Ta2CrMn2Co (C2/m) by PBEsol => mean separation ⟨d⟩ between manganese and its 6 closest neighbors 2.375 angstrom, mean separation ⟨d⟩ between cobalt and its 6 closest neighbors 2.425 angstrom